{"compound": "In3P2Sb", "space_group": "I4/mmm, tetragonal", "system": "P = 1 GPa", "method": "r²SCAN-L", "mean density of states in a window of roughly ±0.2 eV centred on E_F [states/eV per atom]": 0.526}
{"compound": "RbLu(SO4)2", "space_group": "P2/c, monoclinic", "system": "hole-type charge carriers", "method": "r²SCAN + spin-orbit coupling", "remark": "The holes are so heavy that they may hop rather than move in bands, which the calculation assumes", "peak τ-scaled power factor σS²/τ at 300 K [×10¹⁰ W/(m K² s)]": 5.0, "peak τ-scaled power factor σS²/τ at 600 K [×10¹⁰ W/(m K² s)]": 5.6}
{"compound": "Ru3AlGe2", "space_group": "Cmmm", "method": "r2SCAN", "⟨ε_2^inter⟩ (800–2500 nm)": 9.7}
{"compound": "ZrTaNbN", "space_group": "P21/m, monoclinic", "system": "superlattice period 2 + 2", "method": "BEEF-vdW", "mean density of states in a window of roughly ±0.4 eV centred on E_F [states/eV per atom]": 0.722}
{"compound": "ordered In0.5Ga0.5P0.5As0.5", "space_group": "R3m, rhombohedral", "system": "(0001) biaxial strain, ε = -3%", "method": "PBEsol", "remark": "without LO-TO splitting", "highest optical phonon frequency at Γ [cm-1]": 363}
{"compound": "Li2ThSnBr8", "space_group": "P-1", "method": "r²SCAN+rVV10", "EFG V_zz (Li) [×10²¹ V/m²]": 0.079, "electric field gradient asymmetry η at the lithium nucleus": 0.57, "magnitude of the Li quadrupole coupling constant [MHz]": 0.076, "highest pure quadrupole resonance frequency of lithium [MHz]": 0.040, "EFG V_zz (Th) [×10²¹ V/m²]": 19.1, "electric field gradient asymmetry η at the thorium nucleus": 0.42}
{"compound": "Sc3RhAg2", "space_group": "Cmmm, orthorhombic", "method": "r2SCAN", "minimum Sc–Rh interatomic distance [angstrom]": 2.78, "minimum Sc–Ag interatomic distance [angstrom]": 2.86}
{"compound": "Si", "system": "Sb–Si defect pair (Sb_Si–Si_i)", "method": "HSE06", "remark": "shallow levels aren't counted", "max. stable charge state [e]": 3}
{"compound": "Cs2OsO2F4", "space_group": "C2/m, monoclinic", "method": "HSE06", "calculated HOMO-LUMO gap [eV]": 3.162}
{"compound": "VTaO4", "space_group": "P2/c, monoclinic", "system": "neutral Ta self-interstitial (Ta_i), supercell size: 24 atoms", "method": "MS-B86bl", "remark": "doubtful", "calculated widest gap in the density of states around E_F [eV]": 0.236, "calculated HOMO-LUMO gap [eV]": 0.236}
{"compound": "Cs2RbZrOF5", "space_group": "I4mm, tetragonal", "method": "r2SCAN", "ab-plane hole mass [m_e]": 48, "effective mass of holes in the c direction [m_e]": 1.2}
{"compound": "K5Li2EuF10", "space_group": "Pnma, orthorhombic", "method": "r2SCAN", "maximum phonon wavenumber [cm-1]": 618, "highest LO phonon frequency at Γ [cm-1]": 617, "average phonon wavenumber [cm-1]": 231, "Debye temperature from the mean phonon frequency [K]": 443, "width of the widest forbidden frequency range between phonon bands [cm-1]": 66, "zero-point energy correction [meV atom⁻¹]": 43.0}